DFT results

Ta₂MoN₃ in R32 / HSE06 / unit cell volume (hexagonal axes, 18 atoms): 187.4 Å³
RbInO₂ in I4̄2d / r²SCAN / unit cell volume: 308.2 Å³ / number of atoms in the cell: 16
PbSbTe₃ in Cm / r²SCAN / unit cell volume: 342.8 Å³ / number of formula units Z: 2
LiAgO₂ in C2/c / HSEsol+SOC / unit cell volume: 182.4 Å³ / number of atoms in the cell: 16
LiFePb2O6 in R3 / SevenNet-0 (machine-learned potential) / unit cell volume (hexagonal axes, Z = 3): 379.8 Å³
Sc3Au2Ga4 in C2/m / r²SCAN / unit cell volume: 327.1 Å³ / number of formula units Z: 2 / volume per atom: 18.17 Å³
PbTi2SnO6 in Fm-3m / PBEsol / unit cell volume: 478.8 Å³ / number of formula units Z: 4
Sr₃Cu₂O₆ in I4/mmm / r²SCAN / unit cell volume (22 atoms): 293.7 Å³ / volume per atom: 13.35 Å³